Crystal & Symmetry & Functional & Result \\
\hline
Mg2CoGa3 & P63/mmc & r2SCAN & cell volume per atom 15.7 A^3/atom \\
BaLaSb2Se6 & P21/c & r²SCAN+rVV10 & electron mass in a direction 6° away from the perpendicular to the b–c plane 0.20 m_0; effective mass of electrons at an angle of 6° to the crystallographic c axis 1.7 m_0; electron effective mass m_e* along the b direction 12 m_0 \\